First-principles data

1. tetragonal CaFe4Ga8 (No. 139): r2SCAN shortest Fe–Fe distance 2.54 angstrom, Fe–Ga nearest-neighbor distance 2.54 angstrom, Ca–Ga nearest-neighbor distance 2.92 angstrom
2. orthorhombic LiHgBr3 (No. 36): r²SCAN+rVV10 Hg–Br nearest-neighbor distance 2.53 angstrom, Li–Br nearest-neighbor distance 2.68 angstrom
3. rhombohedral Gd6NpO12 (No. 148): r²SCAN+U Np–O nearest-neighbor distance 2.08 angstrom, Gd–O nearest-neighbor distance 2.25 angstrom
4. perovskite RbCaH3: r2SCAN Ca–H nearest-neighbor distance 2.26 angstrom, Rb–H nearest-neighbor distance 3.19 angstrom